crystal; symmetry; case; theory; result
triclinic AsF6NO; P1; -; r2SCAN+rVV10; formation enthalpy -1.81 eV per atom
rhombohedral CaCo2Zn; R3m; -; r2SCAN; "cobalt 3d occupation number per atom 8.0; cobalt 3d band centre (filled states only, Fermi level at zero) -2.08 eV; zinc 3d occupation number per atom 10; zinc 3d band centre (filled states only, Fermi level at zero) -7.34 eV"
monoclinic BiO6Sc3; P21/c; -; r2SCAN+rVV10; "density 5.80 g/cm³; energy above the lowest-energy combination of other phases 44 meV/atom; cohesive energy 6.46 eV per atom"
rhombohedral InPd4Sc2Sn; R-3m; -; r2SCAN; "absorption cross section per particle volume (C_abs/V) for a small sphere immersed in water, 400 to 700 nm 21 μm²/μm³; absorption cross section per particle volume (C_abs/V) for a small sphere immersed in water, 700 to 1350 nm 6.2 μm²/μm³"
tetragonal CaF8GdLi2; I-4; -; r2SCAN; "saturation magnetic polarisation Js 0.48 T; spin polarisation at the Fermi level 100 %"
AgCuSbO4; Imma; -; HSE06; calculated energy gap 1.81 eV
CrMnAl; P3m1; -; HSE06; calculated energy gap 0.00 eV
rhombohedral Rb3S8TiY3; R-3m; -; r2SCAN+rVV10; "electron DOS mass mde 1.7 m0; electron effective density of states (Nc) at 300 K 5.7e+19 cm^-3; energy separation between the two lowest conduction bands 0.06 eV; hole effective mass mh* 0.86 m0; hole DOS effective mass 2.0 m0; 300 K effective density of valence-band states NV 7.3e+19 cm^-3"
cubic CaInNi4; F-43m; -; r2SCAN; cell volume per atom 14.2 Å³/atom
rhombohedral Ce3Cs4NdS8; R-3m; -; r2SCAN+rVV10 shifted to the HSE06 gap; "ordinary-ray index of refraction at a wavelength of 589 nm 2.10; refractive index along the c axis at 589 nm 2.02"
tetragonal Ga5InTi4; P4/m; -; r2SCAN; "gallium 4s occupation number per atom 1.1; gallium 4s band centre (filled states only, Fermi level at zero) -6.63 eV; gallium 4p occupation number per atom 2.3; gallium 4p band centre (filled states only, Fermi level at zero) -3.49 eV"
cubic B6Ba8N12Sr; Pm-3m; hole carriers; HSE06 + spin-orbit coupling; "thermoelectric power (TEP) at 300 K with doping of 1e+18 per cubic centimetre 614 μV/K; thermoelectric power (TEP) at 300 K with doping of 1e+19 per cubic centimetre 417 μV/K; thermoelectric power (TEP) at 300 K with doping of 1e+20 per cubic centimetre 234 μV/K; thermoelectric power (TEP) at 300 K with doping of 1e+21 per cubic centimetre 102 μV/K"
FeNi2InN; P4/mmm; -; r2SCAN; "Fe-site Vzz -2.94 ×10²¹ V/m²; EFG asymmetry parameter η at the Fe site 0.00; Ni-site Vzz 3.25 ×10²¹ V/m²; EFG asymmetry parameter η at the Ni site 0.31; absolute value of eQV_zz/h at the nickel nucleus 12.7 MHz; maximum nickel nuclear quadrupole resonance (NQR) frequency 6.47 MHz"
TlMnVCl6; C2; -; r2SCAN+U+rVV10; "average QTAIM atomic volume of Tl 32.5 Å^3; average QTAIM atomic volume of Mn 11.2 Å^3; average QTAIM atomic volume of V 9.4 Å^3; average QTAIM atomic volume of Cl 30.6 Å^3"
tetragonal Ba2Ga4MgPt3; P-4m2; -; r2SCAN; "plasma energy 3.89 eV; root mean square (RMS) electron velocity on the Fermi surface 4.52 ×10⁵ m/s; bulk resistivity × electron mean free path 15.3 ×10⁻¹⁶ Ω m²; minimum plasma frequency 2.91 eV; largest principal plasma frequency 4.30 eV; product of bulk resistivity and mean free path (ρ0λ) along the optimal axis 12.5 ×10⁻¹⁶ Ω m²"
monoclinic LaNiO6RuSr; Pc; at 300 kelvin; r2SCAN+U; "cubic anharmonic force as a percentage of the harmonic force at classical thermal displacements 16; percentage contribution of four-phonon processes to the scattering of heat-carrying phonons 6; coherence contribution to lattice thermal conductivity in percent 10"